NaSm3GeS7 in P63, #173, 300 K; DFT-r2SCAN; force from third-order IFCs as % of that from second-order IFCs at classical thermal displacements 17; 4ph percentage of the scattering rate of heat-carrying modes 6; wave-like tunneling share of κ_L in percent 10
Sc2S3 (scandium(III) sulfide) in Fddd, #70, 600 K; DFT-r2SCAN; force from third-order IFCs as % of that from second-order IFCs at classical thermal displacements 24; 4ph percentage of the scattering rate of heat-carrying modes 7; wave-like tunneling share of κ_L in percent 17
YCuSnSe3 in P21/m, #11, 300 K; DFT-r2SCAN; force from third-order IFCs as % of that from second-order IFCs at classical thermal displacements 25; 4ph percentage of the scattering rate of heat-carrying modes 10; wave-like tunneling share of κ_L in percent 14
K2Sn2O3 in I213, #199, 300 K; DFT-r2SCAN; force from third-order IFCs as % of that from second-order IFCs at classical thermal displacements 23; 4ph percentage of the scattering rate of heat-carrying modes 15; wave-like tunneling share of κ_L in percent 20
NaCaVO4 in Cmcm, #63, 300 K; DFT-r2SCAN; force from third-order IFCs as % of that from second-order IFCs at classical thermal displacements 16; 4ph percentage of the scattering rate of heat-carrying modes 22; wave-like tunneling share of κ_L in percent 20
LaPO4 (lanthanum phosphate) in Cmcm, #63, 600 K; DFT-r2SCAN; force from third-order IFCs as % of that from second-order IFCs at classical thermal displacements 19; 4ph percentage of the scattering rate of heat-carrying modes 18; wave-like tunneling share of κ_L in percent 9
Na3Mg2UTe6 in C2/m, at 300 K; r2SCAN+rVV10; force from third-order IFCs as % of that from second-order IFCs at classical thermal displacements 23; 4ph percentage of the scattering rate of heat-carrying modes 10; wave-like tunneling share of κ_L in percent 13
ZnGeAsP in Cc, #9, 600 K; DFT-r2SCAN; force from third-order IFCs as % of that from second-order IFCs at classical thermal displacements 23; 4ph percentage of the scattering rate of heat-carrying modes 14; wave-like tunneling share of κ_L in percent 1
MgZnSe2 in I-42d, #122, 300 K; r2SCAN+rVV10; force from third-order IFCs as % of that from second-order IFCs at classical thermal displacements 22; 4ph percentage of the scattering rate of heat-carrying modes 14; wave-like tunneling share of κ_L in percent 1
ilmenite-type CuVO3 in R-3, #148, 300 K; DFT-r2SCAN; force from third-order IFCs as % of that from second-order IFCs at classical thermal displacements 16; 4ph percentage of the scattering rate of heat-carrying modes 18; wave-like tunneling share of κ_L in percent 13
CaBiO(PO4) in P-1, #2, 600 K; DFT-r2SCAN; force from third-order IFCs as % of that from second-order IFCs at classical thermal displacements 19; 4ph percentage of the scattering rate of heat-carrying modes 20; wave-like tunneling share of κ_L in percent 29
srebrodolskite (dicalcium ferrite), 600 K; r2SCAN+U; force from third-order IFCs as % of that from second-order IFCs at classical thermal displacements 25; 4ph percentage of the scattering rate of heat-carrying modes 13; wave-like tunneling share of κ_L in percent 43
ZnPdPt2O6 in Cmmm, #65, 300 K; DFT-r2SCAN; force from third-order IFCs as % of that from second-order IFCs at classical thermal displacements 12; 4ph percentage of the scattering rate of heat-carrying modes 12; wave-like tunneling share of κ_L in percent 1
BaZn(SeO4)2 in R-3, at 600 K; DFT-r2SCAN; force from third-order IFCs as % of that from second-order IFCs at classical thermal displacements 22; 4ph percentage of the scattering rate of heat-carrying modes 18; wave-like tunneling share of κ_L in percent 36
Na2ZnPt2O6 in C2/m, #12, 300 K; DFT-r2SCAN; force from third-order IFCs as % of that from second-order IFCs at classical thermal displacements 14; 4ph percentage of the scattering rate of heat-carrying modes 8; wave-like tunneling share of κ_L in percent 4
Pr2O2Se (praseodymium oxyselenide) in P-3m1, #164, 300 K; DFT-r2SCAN; force from third-order IFCs as % of that from second-order IFCs at classical thermal displacements 15; 4ph percentage of the scattering rate of heat-carrying modes 6; wave-like tunneling share of κ_L in percent 1
CsSi(P2O7)F in P21, #4, 600 K; DFT-r2SCAN; force from third-order IFCs as % of that from second-order IFCs at classical thermal displacements 18; 4ph percentage of the scattering rate of heat-carrying modes 23; wave-like tunneling share of κ_L in percent 40
pyrolusite (manganese dioxide), 600 K; r2SCAN+U; force from third-order IFCs as % of that from second-order IFCs at classical thermal displacements 17; 4ph percentage of the scattering rate of heat-carrying modes 8; wave-like tunneling share of κ_L in percent 1
SrMnRhO6 in P312, #149, 300 K; DFT-r2SCAN; force from third-order IFCs as % of that from second-order IFCs at classical thermal displacements 16; 4ph percentage of the scattering rate of heat-carrying modes 6; wave-like tunneling share of κ_L in percent 3
HfTiO4 (hafnium titanate) in P1, #1, 600 K; DFT-r2SCAN; force from third-order IFCs as % of that from second-order IFCs at classical thermal displacements 20; 4ph percentage of the scattering rate of heat-carrying modes 7; wave-like tunneling share of κ_L in percent 40
GaSb3(PO4)6 in R3, #146, 300 K; DFT-r2SCAN; force from third-order IFCs as % of that from second-order IFCs at classical thermal displacements 13; 4ph percentage of the scattering rate of heat-carrying modes 28; wave-like tunneling share of κ_L in percent 23
BaSr3Sn2 in Pmc21, #26, 600 K; DFT-r2SCAN; force from third-order IFCs as % of that from second-order IFCs at classical thermal displacements 26; 4ph percentage of the scattering rate of heat-carrying modes 17; wave-like tunneling share of κ_L in percent 33
K2LiAlH6 in R-3m, #166, 300 K; DFT-r2SCAN; force from third-order IFCs as % of that from second-order IFCs at classical thermal displacements 20; 4ph percentage of the scattering rate of heat-carrying modes 8; wave-like tunneling share of κ_L in percent 5
C15 TiCo2, 300 K; DFT-r2SCAN; force from third-order IFCs as % of that from second-order IFCs at classical thermal displacements 13; 4ph percentage of the scattering rate of heat-carrying modes 8; wave-like tunneling share of κ_L in percent 3